DFT results

Calculations on Li8InGa7Te16 (P-4) (gap: own, wavelength: 248, period: 100, width: 30, height: 150) with r²SCAN+rVV10, with independent particles yield a film refractive index at 248 nm of 2.69 and a 248 nm k value of the film of 1.82.
Calculations on Bi$_4$Te$_2$Se (R-3m) (gap: HSE06, wavelength: 248, period: 100, width: 30, height: 150) with r²SCAN, with independent particles yield a film refractive index at 248 nm of 0.69 and a 248 nm k value of the film of 2.12.
Calculations on Ba2Ta5Nb9WO32 (P1) (gap: HSE06, wavelength: 248, period: 100, width: 30, height: 150) with r²SCAN with the gap of HSE06, with independent particles yield a film refractive index at 248 nm of 3.01 and a 248 nm k value of the film of 0.56.